r²SCAN+rVV10 predicts that BiPr₂ (space group I4/mmm, no. 139) (remark: 4f moments left out) has a logarithmic volume derivative of the magnetic moment of 1.75 and a bulk modulus −V(∂P/∂V) of 56.2 GPa.